First-principles data

When MnFeSi (space group P-62m) is calculated with HSEsol, the net magnetic moment per formula unit is 5.25 μB.

When KBaTiTaO<sub>6</sub> (space group R3m, No. 160) is calculated with DFT (r2SCAN), the total magnetic moment is 0.00 μB per formula unit.

We ran DFT (r2SCAN) on Cs4BaSr3As4O12 (space group P3) and found that its net moment is 0.00 μB/formula unit.

When half-Heusler TiPdSb is calculated with r2SCAN+rVV10 (remark: the magnetic order is undecided), the magnetic moment is 0.00 μB per formula unit.

When Co<sub>3</sub>NiPt<sub>5</sub> (space group I4mm, No. 107) is calculated with DFT (r2SCAN), the total magnetic moment per formula unit is 8.96 μB.

When Mg<sub>2</sub>ZnS<sub>3</sub> (space group Cmc2<sub>1</sub>, No. 36) is calculated with r2SCAN+rVV10, the magnetic moment is 0.00 μB per formula unit.

We ran PBEsol+SOC on MnRuBi<sub>2</sub>P<sub>2</sub> (space group Pm, No. 6) (remark: another spin order may be lower) and found that its total magnetic moment is 2.74 μB per formula unit.

We ran DFT-PBEsol on Zr<sub>3</sub>CN<sub>2</sub> (space group P-3m1, No. 164) and found that its net moment is 0.00 μB per formula unit.